Ti2CO in R-3m, no. 166
functional: the RPA on formation and cohesion (on r²SCAN's orbitals)
cohesive energy in the random-phase approximation: 6.56 eV atom⁻¹

Fe2IrGa in F-43m
functional: the RPA on formation and cohesion (on r²SCAN's orbitals)
cohesive energy in the random-phase approximation: 4.90 eV atom⁻¹
random-phase-approximation (RPA) formation energy: -0.298 eV atom⁻¹

LiB2C5N in Imm2
functional: the RPA on formation and cohesion (on r²SCAN's orbitals)
cohesive energy in the random-phase approximation: 6.25 eV atom⁻¹
random-phase-approximation (RPA) formation energy: -0.38 eV atom⁻¹

B2 FeCo in Pm-3m, no. 221
functional: the RPA on formation and cohesion (on r²SCAN's orbitals)
cohesive energy in the random-phase approximation: 4.34 eV atom⁻¹

Na2NiSe2 in Cmc21
functional: the RPA on formation and cohesion (on r²SCAN's orbitals)
cohesive energy in the random-phase approximation: 3.10 eV atom⁻¹
random-phase-approximation (RPA) formation energy: -0.90 eV atom⁻¹